r²SCAN gives In2Ni [I4/mcm] a lowest optical phonon at the zone centre (negative if imaginary) of 72.11 cm⁻¹. the learned potential PET-OMATPES, at its own relaxed structure and not DFT's gives Mn2Cu3Sb [P4/nmm] a volume in a learned potential, at its own relaxed structure of 14.35 Å³ per atom, a formation energy in a learned potential, at its own relaxed structures of -0.030 eV per atom and an energy above rivals in a learned potential, at its own relaxed structures of 130 meV per atom. r²SCAN+U predicts that LuUF8 [P-4] has a theoretical band gap of 1.59 eV. GGA-PBE gives OsAs2 [Pnnm] (constrained to the FeAs2 lattice) (remark: doubtful) a hole mass (harmonic mean over directions) of 1.302 m_e.